We ran GGA-PBE on Pt1 Ru1 Si2 Zr1 (space group I-4m2, #119) and found that its unit-cell volume is 157.9 Å³, its number of formula units Z is 2 and its volume per atom is 15.79 Å³.
When Ca1 Fe12 O19 (space group P6₃/mmc, #194) is calculated with r2SCAN+U, the unit-cell volume is 689.9 Å³ and the number of formula units Z is 2.
We ran GGA-PBE on Lu4 O12 Ti3 (space group R-3, #148) and found that its unit-cell volume (hexagonal axes) is 649.3 Å³, its number of atoms in the cell is 57 and its volume per atom is 11.39 Å³.
We ran GGA-PBEsol on La2Co4AsP3 (space group Amm2) and found that its unit-cell volume is 315.0 Å³ and its number of atoms in the cell is 20.